Formula & Symmetry & System & Theory & Remark & Result \\
\hline
Ba$_{2}$BN$_{2}$F & Pnma, No. 62 & conduction electrons & r²SCAN + SOC & - & (PF/τ)_max (300 K) 13 ×10¹⁰ W/(m K² s); (PF/τ)_max (600 K) 33 ×10¹⁰ W/(m K² s); (PF/τ)_max (900 K) 47 ×10¹⁰ W/(m K² s) \\
CuMgInTe$_{3}$ & Cm, No. 8 & conduction electrons & r²SCAN + SOC & The undoped crystal's own electrons and holes change the coefficient by 10 μV/K or more up to 10¹⁸ per cm³ at 900 K, and the second set's often at heavier doping and lower temperature too. Those values hang on the gap, and on giving electrons and holes the same relaxation time. r2SCAN usually makes a gap too narrow. HSE06 gives these bands a gap of 1.24 eV & peak τ-scaled power factor σS²/τ at room temperature under the constraint abs(S) ≥ 100 μV K⁻¹ 4.6 ×10¹⁰ W/(m K² s) \\
BiScO$_{3}$ & R3c, No. 161 & conduction electrons & r²SCAN + SOC & - & (PF/τ)_max (300 K) 9.9 ×10¹⁰ W/(m K² s); (PF/τ)_max (600 K) 23 ×10¹⁰ W/(m K² s); (PF/τ)_max (900 K) 33 ×10¹⁰ W/(m K² s) \\
InGaTe$_{3}$ & Cc, No. 9 & holes & HSE06 + SOC & - & (PF/τ)_max (300 K) 4.4 ×10¹⁰ W/(m K² s); (PF/τ)_max (600 K) 14 ×10¹⁰ W/(m K² s); (PF/τ)_max (900 K) 25 ×10¹⁰ W/(m K² s) \\
CdGa4Sb4S & R3m & holes & HSE06 + SOC & - & peak τ-scaled power factor σS²/τ at room temperature under the constraint abs(S) ≥ 100 μV K⁻¹ 2.4 ×10¹⁰ W/(m K² s); peak τ-scaled power factor σS²/τ at 600 K under the constraint abs(S) ≥ 100 μV K⁻¹ 4.3 ×10¹⁰ W/(m K² s); peak τ-scaled power factor σS²/τ at 900 K under the constraint abs(S) ≥ 100 μV K⁻¹ 14 ×10¹⁰ W/(m K² s) \\
SrSnS$_{2}$ & P2$_{1}$/c, No. 14 & conduction electrons & r²SCAN + SOC & - & peak τ-scaled power factor σS²/τ at room temperature under the constraint abs(S) ≥ 100 μV K⁻¹ 9.2 ×10¹⁰ W/(m K² s) \\
BaAl$_{4}$Sb$_{2}$O$_{12}$ & I4/m, No. 87 & holes & r²SCAN + SOC & - & (PF/τ)_max (300 K) 5.5 ×10¹⁰ W/(m K² s); (PF/τ)_max (600 K) 8.9 ×10¹⁰ W/(m K² s); (PF/τ)_max (900 K) 10 ×10¹⁰ W/(m K² s) \\
rhombohedral BaBiO$_{3}$ & - & conduction electrons & HSE06 + SOC & - & (PF/τ)_max (300 K) 6.8 ×10¹⁰ W/(m K² s); (PF/τ)_max (600 K) 20 ×10¹⁰ W/(m K² s); (PF/τ)_max (900 K) 39 ×10¹⁰ W/(m K² s) \\
Tl$_{4}$O$_{3}$ & P2$_{1}$/m, No. 11 & holes & r²SCAN + SOC & The undoped crystal's own electrons and holes change the coefficient by 10 μV/K or more up to 10¹⁸ per cm³ at 900 K, and the second set's often at heavier doping and lower temperature too. Those values hang on the gap, and on giving electrons and holes the same relaxation time. r2SCAN usually makes a gap too narrow. HSE06 gives these bands a gap of 1.19 eV & (PF/τ)_max (300 K) 8.8 ×10¹⁰ W/(m K² s); (PF/τ)_max (600 K) 22 ×10¹⁰ W/(m K² s) \\
Ca$_{3}$Pb & Pm$\bar{3}$m, No. 221 & conduction electrons & r²SCAN + SOC & The undoped crystal's own electrons and holes change the coefficient by 10 μV/K or more up to 10²⁰ per cm³ at 300 K, up to 10²⁰ at 600 K and up to 10²⁰ at 900 K, and the second set's often at heavier doping and lower temperature too. Those values hang on the overlap, and on giving electrons and holes the same relaxation time. r2SCAN can close a real gap. HSE06 gives these bands no gap & (PF/τ)_max (300 K) 2.8 ×10¹⁰ W/(m K² s); (PF/τ)_max (600 K) 10 ×10¹⁰ W/(m K² s); (PF/τ)_max (900 K) 22 ×10¹⁰ W/(m K² s) \\
Li$_{14}$P$_{2}$O$_{3}$N$_{6}$ & P$\bar{3}$, No. 147 & conduction electrons & r²SCAN + SOC & - & peak τ-scaled power factor σS²/τ at room temperature under the constraint abs(S) ≥ 100 μV K⁻¹ 8.3 ×10¹⁰ W/(m K² s) \\
SnGe$_{3}$O$_{8}$ & Immm, No. 71 & conduction electrons & HSE06 + SOC & - & (PF/τ)_max (300 K) 2.1 ×10¹⁰ W/(m K² s); (PF/τ)_max (600 K) 5.8 ×10¹⁰ W/(m K² s); (PF/τ)_max (900 K) 11 ×10¹⁰ W/(m K² s) \\
Rb2CuCl3 & Pnma & electrons & r²SCAN + SOC & - & (PF/τ)_max (300 K) 2.7 ×10¹⁰ W/(m K² s); (PF/τ)_max (600 K) 8.2 ×10¹⁰ W/(m K² s); (PF/τ)_max (900 K) 14 ×10¹⁰ W/(m K² s) \\
ThSiO$_{4}$ & P2$_{1}$/c, No. 14 & conduction electrons & r²SCAN + SOC & The electrons are so heavy that they may hop rather than move in bands, which the calculation assumes & (PF/τ)_max (300 K) 5.0 ×10¹⁰ W/(m K² s); (PF/τ)_max (600 K) 4.3 ×10¹⁰ W/(m K² s); (PF/τ)_max (900 K) 3.6 ×10¹⁰ W/(m K² s) \\
RbGeBr$_{3}$ & Pna2$_{1}$, No. 33 & holes & r²SCAN + SOC & - & (PF/τ)_max (300 K) 2.3 ×10¹⁰ W/(m K² s); (PF/τ)_max (600 K) 6.1 ×10¹⁰ W/(m K² s); (PF/τ)_max (900 K) 11 ×10¹⁰ W/(m K² s) \\
TlSn$_{2}$Br$_{5}$ & I4/mcm, No. 140 & holes & r²SCAN + SOC & - & (PF/τ)_max (300 K) 16 ×10¹⁰ W/(m K² s); (PF/τ)_max (600 K) 25 ×10¹⁰ W/(m K² s); (PF/τ)_max (900 K) 30 ×10¹⁰ W/(m K² s) \\
chalcopyrite ZnSnAs$_{2}$ & I$\bar{4}$2d, No. 122 & conduction electrons & HSE06 + SOC & - & peak τ-scaled power factor σS²/τ at room temperature under the constraint abs(S) ≥ 100 μV K⁻¹ 0.83 ×10¹⁰ W/(m K² s) \\
Zn$_{2}$TeSe & Cm, No. 8 & holes & HSE06 + SOC & - & (PF/τ)_max (300 K) 5.7 ×10¹⁰ W/(m K² s); (PF/τ)_max (600 K) 19 ×10¹⁰ W/(m K² s); (PF/τ)_max (900 K) 33 ×10¹⁰ W/(m K² s) \\
SnICl & Pnma & electrons & r²SCAN + SOC & - & (PF/τ)_max (300 K) 10 ×10¹⁰ W/(m K² s); (PF/τ)_max (600 K) 27 ×10¹⁰ W/(m K² s); (PF/τ)_max (900 K) 41 ×10¹⁰ W/(m K² s) \\
MgTiTeO$_{6}$ & P$\bar{3}$1c, No. 163 & holes & r²SCAN + SOC & The holes are so heavy that they may hop rather than move in bands, which the calculation assumes & (PF/τ)_max (300 K) 30 ×10¹⁰ W/(m K² s); (PF/τ)_max (600 K) 36 ×10¹⁰ W/(m K² s); (PF/τ)_max (900 K) 36 ×10¹⁰ W/(m K² s) \\
AgAsS$_{2}$ & R$\bar{3}$, No. 148 & conduction electrons & r²SCAN + SOC & - & (PF/τ)_max (300 K) 17 ×10¹⁰ W/(m K² s); (PF/τ)_max (600 K) 21 ×10¹⁰ W/(m K² s); (PF/τ)_max (900 K) 20 ×10¹⁰ W/(m K² s) \\
half-Heusler YPdSb & F-43m & holes & r²SCAN + SOC & The undoped crystal's own electrons and holes change the coefficient by 10 μV/K or more up to 10¹⁸ per cm³ at 300 K, up to 10¹⁹ at 600 K and up to 10²⁰ at 900 K, and the second set's often at heavier doping and lower temperature too. Those values hang on the gap, and on giving electrons and holes the same relaxation time. HSE06 gives these bands a gap of 0.34 eV & (PF/τ)_max (300 K) 4.3 ×10¹⁰ W/(m K² s); (PF/τ)_max (600 K) 15 ×10¹⁰ W/(m K² s); (PF/τ)_max (900 K) 30 ×10¹⁰ W/(m K² s) \\
SrAl$_{2}$H$_{2}$ & P$\bar{3}$m1, No. 164 & conduction electrons & HSE06 + SOC & - & (PF/τ)_max (300 K) 5.6 ×10¹⁰ W/(m K² s); (PF/τ)_max (600 K) 20 ×10¹⁰ W/(m K² s); (PF/τ)_max (900 K) 39 ×10¹⁰ W/(m K² s) \\
Ba$_{4}$MgSi$_{2}$N$_{6}$ & Fddd, No. 70 & holes & r²SCAN + SOC & - & (PF/τ)_max (300 K) 22 ×10¹⁰ W/(m K² s); (PF/τ)_max (600 K) 30 ×10¹⁰ W/(m K² s); (PF/τ)_max (900 K) 32 ×10¹⁰ W/(m K² s) \\
Sr$_{2}$MgP$_{2}$ & Cmc2$_{1}$, No. 36 & holes & HSE06 + SOC & - & peak τ-scaled power factor σS²/τ at room temperature under the constraint abs(S) ≥ 100 μV K⁻¹ 8.8 ×10¹⁰ W/(m K² s) \\
Ba$_{3}$MoO$_{6}$ & P2$_{1}$/c, No. 14 & holes & r²SCAN + SOC & The holes are so heavy that they may hop rather than move in bands, which the calculation assumes & (PF/τ)_max (300 K) 12 ×10¹⁰ W/(m K² s); (PF/τ)_max (900 K) 14 ×10¹⁰ W/(m K² s) \\
TmAl$_{3}$(BO$_{3}$)$_{4}$ & R32, No. 155 & holes & r²SCAN + SOC & The holes are so heavy that they may hop rather than move in bands, which the calculation assumes & (PF/τ)_max (300 K) 2.8 ×10¹⁰ W/(m K² s); (PF/τ)_max (600 K) 5.4 ×10¹⁰ W/(m K² s); (PF/τ)_max (900 K) 9.5 ×10¹⁰ W/(m K² s) \\
stannite Cu$_{2}$CdGeSe$_{4}$ & I$\bar{4}$2m, No. 121 & holes & r²SCAN + SOC & The undoped crystal's own electrons and holes change the coefficient by 10 μV/K or more up to 10¹⁹ per cm³ at 300 K, up to 10¹⁹ at 600 K and up to 10²⁰ at 900 K, and the second set's often at heavier doping and lower temperature too. Those values, of which some even have their sign reversed, hang on the gap, and on giving electrons and holes the same relaxation time. r2SCAN usually makes a gap too narrow. HSE06 gives these bands a gap of 0.82 eV & peak τ-scaled power factor σS²/τ at room temperature under the constraint abs(S) ≥ 100 μV K⁻¹ 13 ×10¹⁰ W/(m K² s) \\
scheelite-type YVO$_{4}$ & - & conduction electrons & HSE06 + SOC & - & (PF/τ)_max (300 K) 19 ×10¹⁰ W/(m K² s); (PF/τ)_max (600 K) 32 ×10¹⁰ W/(m K² s); (PF/τ)_max (900 K) 34 ×10¹⁰ W/(m K² s) \\
Ag2CdSnSe2S2 & Fmm2 & electrons & r²SCAN + SOC & The undoped crystal's own electrons and holes change the coefficient by 10 μV/K or more up to 10¹⁸ per cm³ at 600 K and up to 10¹⁹ at 900 K, and the second set's often at heavier doping and lower temperature too. Those values hang on the gap, and on giving electrons and holes the same relaxation time. r2SCAN usually makes a gap too narrow. HSE06 gives these bands a gap of 0.91 eV & (PF/τ)_max (300 K) 1.1 ×10¹⁰ W/(m K² s); (PF/τ)_max (600 K) 3.1 ×10¹⁰ W/(m K² s); (PF/τ)_max (900 K) 5.8 ×10¹⁰ W/(m K² s) \\
elpasolite Cs$_{2}$NaYBr$_{6}$ & - & conduction electrons & HSE06 + SOC & - & (PF/τ)_max (300 K) 18 ×10¹⁰ W/(m K² s); (PF/τ)_max (600 K) 31 ×10¹⁰ W/(m K² s); (PF/τ)_max (900 K) 36 ×10¹⁰ W/(m K² s) \\
BaZn(CO3)F2 & P63/m & holes & HSE06 + SOC & The holes are so heavy that they may hop rather than move in bands, which the calculation assumes & (PF/τ)_max (300 K) 5.2 ×10¹⁰ W/(m K² s); (PF/τ)_max (600 K) 3.3 ×10¹⁰ W/(m K² s); (PF/τ)_max (900 K) 2.3 ×10¹⁰ W/(m K² s) \\